compound, symmetry, functional, wavelength at the reflectance minimum [nm], reflectivity at the dip wavelength [%]
tetragonal ZnAuLaGe2, "I-4m2, No. 119", r2SCAN, 540, 52